DFT results

- Ti7Bi4 in C2/m: r2SCAN energy above the ground-state hull 54 meV atom⁻¹, cohesion energy 4.01 eV per atom, DOS(EF) 0.61 per eV per atom, band-structure Sommerfeld coefficient γ_band 15.8 mJ/(mol K²), density ρ 8.26 g/cm³, formation enthalpy with spin-orbit coupling -0.164 eV per atom
- A15 Mo3Ir: r2SCAN energy above the ground-state hull 75 meV atom⁻¹, cohesion energy 6.10 eV per atom, DOS(EF) 1.10 per eV per atom, band-structure Sommerfeld coefficient γ_band 10.36 mJ/(mol K²), density ρ 13.01 g/cm³, formation enthalpy with spin-orbit coupling -0.106 eV per atom
- Ti4V2Ga3 in C2/m: r2SCAN energy above the ground-state hull 106 meV atom⁻¹, cohesion energy 4.40 eV per atom, DOS(EF) 0.71 per eV per atom, band-structure Sommerfeld coefficient γ_band 15.03 mJ/(mol K²), density ρ 5.97 g/cm³
- Ta2FePd9 in P4/mmm: r2SCAN energy above the ground-state hull 32 meV atom⁻¹, cohesion energy 5.15 eV per atom, DOS(EF) 0.24 per eV per atom, band-structure Sommerfeld coefficient γ_band 6.8 mJ/(mol K²), density ρ 12.68 g/cm³, formation enthalpy with spin-orbit coupling -0.360 eV per atom
- GdCoIn5 in P4/mmm: r2SCAN energy above the ground-state hull 2 meV atom⁻¹, cohesion energy 3.27 eV per atom, DOS(EF) 0.33 per eV per atom, band-structure Sommerfeld coefficient γ_band 5.46 mJ/(mol K²), density ρ 8.45 g/cm³
- Ca3Au3Sn in C2/m: r2SCAN energy above the ground-state hull 76 meV atom⁻¹, cohesion energy 3.59 eV per atom, DOS(EF) 0.47 per eV per atom, band-structure Sommerfeld coefficient γ_band 7.70 mJ/(mol K²), density ρ 7.79 g/cm³, formation enthalpy with spin-orbit coupling -0.771 eV per atom
- Sr2Pt6GeP in Pmmn: r2SCAN energy above the ground-state hull 36 meV atom⁻¹, cohesion energy 5.34 eV per atom, DOS(EF) 0.43 per eV per atom, band-structure Sommerfeld coefficient γ_band 10.1 mJ/(mol K²), density ρ 12.2 g/cm³, formation enthalpy with spin-orbit coupling -0.798 eV per atom
- Ni2TaAl in Fm-3m: r2SCAN energy above the ground-state hull 13 meV atom⁻¹, cohesion energy 5.69 eV per atom, DOS(EF) 0.51 per eV per atom, band-structure Sommerfeld coefficient γ_band 4.80 mJ/(mol K²), density ρ 10.34 g/cm³, formation enthalpy with spin-orbit coupling -0.474 eV per atom; vs experiment: Sommerfeld coefficient 10.008 mJ/(mol K²) (Heusler)
- ordered Hf0.5Zr0.5In in P4/mmm: r2SCAN energy above the ground-state hull 1 meV atom⁻¹, cohesion energy 4.56 eV per atom, DOS(EF) 0.56 per eV per atom, band-structure Sommerfeld coefficient γ_band 2.64 mJ/(mol K²), density ρ 9.58 g/cm³, formation enthalpy with spin-orbit coupling -0.351 eV per atom
- Cs6PdBi2 in R-3m: r2SCAN+rVV10 energy above the ground-state hull 74 meV atom⁻¹, cohesion energy 1.98 eV per atom, DOS(EF) 0.09 per eV per atom, band-structure Sommerfeld coefficient γ_band 1.89 mJ/(mol K²), density ρ 5.27 g/cm³, formation enthalpy with spin-orbit coupling -0.397 eV per atom
- CrPd4CuGa2 in P4/mmm: r2SCAN energy above the ground-state hull 38 meV atom⁻¹, cohesion energy 4.13 eV per atom, DOS(EF) 0.27 per eV per atom, band-structure Sommerfeld coefficient γ_band 5.12 mJ/(mol K²), density ρ 9.96 g/cm³
- Sr2IrZn3Ga4 in P-4m2: r2SCAN energy above the ground-state hull 60 meV atom⁻¹, cohesion energy 3.08 eV per atom, DOS(EF) 0.45 per eV per atom, band-structure Sommerfeld coefficient γ_band 10.6 mJ/(mol K²), density ρ 7.07 g/cm³, formation enthalpy with spin-orbit coupling -0.426 eV per atom